| compound | symmetry | system | method | remark | result |
|---|---|---|---|---|---|
| monoclinic La3Pt2Zn4 | C2/m, monoclinic | - | r2SCAN | - | states at Fermi level with spin-orbit coupling 0.64 per eV per atom; cohesive energy with spin-orbit coupling 3.84 eV/atom |
| BaAgIrF6 | P312 | - | r2SCAN | - | largest electrons' part of the Pockels coefficient 0.16 pm/V |
| Mn3Si | Pmmn | (001) surface, ending in 2 Mn over Si | r2SCAN | - | moment within spheres of topmost atoms (Mn) 3.72 μB |
| monoclinic Ca2CuRuO6 | P21/c, monoclinic | - | r²SCAN+U | - | quadrupole coupling size (Cu) 10.7 MHz; highest NQR line (Cu) 6.11 MHz; field gradient Vzz (Ru) -3.15 ×10²¹ V/m²; field gradient's asymmetry (Ru) 0.38; quadrupole coupling size (Ru) 35.1 MHz; highest NQR line (Ru) 10.2 MHz |
| trigonal InCdGaF6 | P312, trigonal | - | HSE06+BSE | - | reflectance at 589 nm 9.932 %; refractive index at 589 nm 1.920 |
| rhombohedral ordered Cs0.5K0.5Cl | R-3m, rhombohedral | - | r²SCAN with spin–orbit coupling | - | valence split off energy 0.14 eV; valence spin splitting 0.00 meV; valence spin splitting coefficient α 0.00 eV Å; conduction spin splitting 0.00 meV; conduction spin splitting coefficient α 0.00 eV Å |
| W2TiMoTe8 | P-6m2 | +0.75% uniaxial strain along [11-20] | r²SCAN+rVV10 | - | lowest optical phonon at the zone centre (negative if imaginary) 13.94 cm⁻¹ |
| orthorhombic FrK3Cl4 | Cmmm, orthorhombic | - | rev-vdW-DF2 | - | lowest optical phonon at the zone centre (negative if imaginary) 39.28 cm⁻¹ |
| triclinic C18H10Cl8CuF4N2S2 | P-1, triclinic | - | r²SCAN+rVV10 | - | hole mass (at 9° from [1−10]) 7.8 m_e; hole mass (at 15° from [110]) 10 m_e; hole mass (at 12° from c) 39 m_e |
| Zr3Ni4Ge4 | Immm | - | r2SCAN | - | resistivity times mean free path along worst axis 97.1 ×10⁻¹⁶ Ω m² |
| TmNiSb(110) grown on CaF2(110) | - | - | r²SCAN+rVV10 | - | work of separation 0.832 J/m²; shortest distance across 2.20 Å; interface dipole 2.68 eV |
| tetragonal Ta4Ru3Co | I4/mmm, tetragonal | - | r2SCAN | - | formation energy -0.29 eV/atom |
| monoclinic TiNbRu2 | C2/m, monoclinic | - | AM05 | - | computed band gap 0.00 eV |
| rhombohedral Li8OBr3Cl3 | R-3m, rhombohedral | - | r²SCAN shifted to the HSE06 gap | - | refractive index at long wavelengths 1.69; electronic permittivity 2.84; refractive index at 589 nm 1.71; birefringence at long wavelengths 0.008; birefringence at 589 nm 0.008; Abbe number 44 |
| monoclinic Sr3Al2P4 | C2/c, monoclinic | substitutional Pr impurity at the Sr site (Pr_Sr), site multiplicity 4, Wyckoff letter e, coordinates 0 0.1 0.25 | r²SCAN with HSE06 band edges | further charges may be stable; 4f levels left out | transition level above valence band (+1/0) 1.66 eV; transition level below conduction band (+1/0) 0.31 eV |
| cubic Tm6Cu16Al7 | Fm-3m, cubic | - | r2SCAN | - | bulk modulus 108 GPa |
| L10 CuAu | P4/mmm | - | r2SCAN | - | states at the Fermi level per eV per atom of its element (Cu 3d) 0.096; states at the Fermi level per eV per atom of its element (Au 5d) 0.093 |
| Pnma SrSnO3(010) on F-43m GaAs(100), fit 2 | - | - | r²SCAN+rVV10 | - | work of separation 1.52 J/m²; shortest distance across 1.95 Å; interface dipole -0.309 eV |
| tetragonal Sc3AgN | P4/mbm, tetragonal | - | r2SCAN | - | electrons per atom (filled shells, Sc 3d) 1.7; band centre from the Fermi level (filled shells, Sc 3d) -1.97 eV; electrons per atom (filled shells, Ag 4d) 9.7; band centre from the Fermi level (filled shells, Ag 4d) -5.01 eV; electrons per atom (filled shells, N 2p) 4.3; band centre from the Fermi level (filled shells, N 2p) -4.27 eV |
| monoclinic In3ThI7 | Cm, monoclinic | - | r²SCAN+rVV10 | - | electrons per atom (filled shells, I 5p) 5.2; band centre from the valence band top (filled shells, I 5p) -2.14 eV |
| tetragonal Y2MgPt4Al3 | P-4m2, tetragonal | - | r2SCAN | - | interband ε2 (0.5 eV) 92; interband ε2 (0.75 eV) 52; interband ε2 (1 eV) 36; interband ε2 (1.25 eV) 23; interband ε2 (1.5 eV) 18; interband ε2 (2 eV) 12 |
| monoclinic Li3Cd2RuO6 | C2/m, monoclinic | - | r2SCAN | - | nearest neighbours (Ru–O) 1.97 Å; nearest neighbours (Li–O) 2.00 Å; nearest neighbours (Cd–O) 2.31 Å |
| trigonal ordered Al0.5Ga0.5N | P3m1, trigonal | - | PBEsol | - | lattice constant a 3.146 Å; lattice constant c 5.096 Å; density 4.741 g/cm³; mean distance to the nearest neighbour 1.909 Å; shortest distance from N to its first shell of neighbours 1.898 Å; longest distance from N to its first shell of neighbours 1.960 Å |
| amorphous La-Mg-O (cation ratio La:Mg = 75:25) | - | - | r²SCAN+rVV10 | a learned potential made the glass; this method failed its lab check; its conductivities tend to be low | Allen-Feldman thermal conductivity (600 K) 0.829 W/(m K) |